{"formula": "BiCdSe2I", "sg": "C2/m, No. 12", "xc": "r²SCAN+rVV10", "hole effective mass m_h* at 7° from [001] [m₀]": 0.89, "hole effective mass along the b axis [m₀]": 0.91, "hole effective mass m_h* at 7° from the (100) normal [m₀]": 1.0}
{"formula": "Ti2CoNiSi4", "sg": "Pm", "xc": "r²SCAN+rVV10", "formation energy from the elements [eV atom⁻¹]": -0.57}
{"formula": "PbZn5Te6", "sg": "P3m1, No. 156", "xc": "PBEsol", "mean atomic volume [Å3/atom]": 30.3}
{"formula": "Ba2YCoO5", "sg": "P21/c", "xc": "r²SCAN+U", "remark": "without LO-TO splitting", "highest-frequency Γ mode without LO–TO splitting [cm⁻¹]": 705}
{"formula": "Ag3Sn", "sg": "Fm-3m, No. 225", "case": "(111) surface, Sn-terminated, with Ag beneath and, on the other side, Ag-terminated, with Ag and Ag beneath", "xc": "r2SCAN", "mean surface energy γ [J/m²]": 0.90, "mean direction-averaged surface stress (tensile positive) [N/m]": 1.7}
{"formula": "Ba2Cu2Te4O11Br2", "sg": "P-1, No. 2", "xc": "r²SCAN+U", "mean atomic volume [Å3/atom]": 17.9}
{"formula": "Ag8P", "sg": "I4/mmm", "xc": "r2SCAN", "unit-cell parameter a [Å]": 8.648, "cell length c [Å]": 4.116, "theoretical density [g/cm3]": 9.643, "average nearest-neighbor distance ⟨d_NN⟩ [Å]": 2.868, "minimum nearest-neighbour distance [Å]": 2.864}
{"formula": "NaAg3In4S8", "sg": "R-3m, No. 166", "xc": "HSE06", "mean atomic volume [Å3/atom]": 20.1}
{"formula": "Y5Pt", "sg": "C2/m, No. 12", "xc": "r2SCAN", "calculated electronic band gap [eV]": 0.00}
{"formula": "NaLa5Te8", "sg": "I-4", "xc": "an optimally tuned hybrid (PBE-based, with a spin-orbit correction)", "calculated energy difference ΔE_g between the smallest direct and fundamental band gaps using the optimally tuned (OT) hybrid [eV]": 0.00}
{"formula": "NaCaNb2O6", "sg": "Pmn2_1, No. 31", "xc": "r²SCAN, for the best-conducting or the mean polarisation", "energy of the first plasmon for the polarisation of highest conductivity or averaged over polarisations [eV]": 1.69}
{"formula": "LiGeBO4", "sg": "I-4, No. 82", "case": "O-site vacancy", "xc": "r²SCAN with HSE06 band edges", "remark": "further charges may be stable", "zero-phonon line for electron capture in charge state +1 [eV]": 3.94, "average phonon energy for electron capture in charge state +1 [meV]": 75, "luminescence band maximum for radiative capture of an electron by the defect with charge +1 [eV]": 2.55}